1. Al2InP2As (I-4m2, tetragonal): PET-OMat-S (machine-learned potential) conventional cell volume (Z = 2) 281.5 Å³